At the DFT (r2SCAN) level, BaLaFe2O5 (space group P4/mmm) shows a misfit strain for the best symmetry-preserving match to Fe(001) of 1.1 %, a minimum matching area on Fe(001) within 2% lattice mismatch of 33 Å², an epitaxial strain on Fe(001) (best simple symmetry-preserving lattice match) of 1.1 % and an in-plane strain for the best simple epitaxial match to the iron (001) substrate of 1.1 %.